Calculated properties

formula & symmetry & functional & result \\
\hline
magnesium lead zinc selenide MgPb2ZnSe4 & P-42m & GGA-PBEsol & unit cell volume (8 atoms) 246.3 Å³ \\
InAl3PSb3 & R3m & HSE06 & unit cell volume (hexagonal axes) 675.6 Å³; number of atoms in the cell 24 \\
lanthanum platinum boride LaPt2B & P6222 & r²SCAN & unit cell volume 213.0 Å³; number of formula units Z 3 \\
strontium barium oxide SrBaO4 & C2/m & r²SCAN & unit cell volume 183.0 Å³; number of formula units Z 2 \\
molybdenum nitride MoN & P63/mmc & GGA-PBE & unit cell volume 81.38 Å³; number of atoms in the cell 8 \\
manganese hafnium telluride MnHfTe3 & R-3 & r2SCAN+rVV10 & unit cell volume (hexagonal axes, 30 atoms) 860.4 Å³ \\
Mo2BC & Amm2 & GGA-PBEsol & unit cell volume 79.14 Å³; number of atoms in the cell 8; volume per atom 9.893 Å³ \\
calcium rhodium antimonide Ca2Rh3Sb & R-3m & r2SCAN-L & unit cell volume (hexagonal axes) 347.1 Å³; number of formula units Z 3; volume per atom 19.29 Å³ \\
Hg4MgSe4Te & Imm2 & mBEEF & unit cell volume 602.5 Å³; number of formula units Z 2 \\
scandium aluminum oxide ScAlO3 & P63cm & r2SCAN+U & unit cell volume (30 atoms) 307.2 Å³ \\
zirconium titanium tin telluride ZrTiSnTe6 & P3m1 & rVV10 & unit cell volume 280.1 Å³; number of formula units Z 1 \\
Mg3PdZn2 & P4/mmm & GGA-PBEsol & unit cell volume 99.65 Å³; number of formula units Z 1; volume per atom 16.61 Å³ \\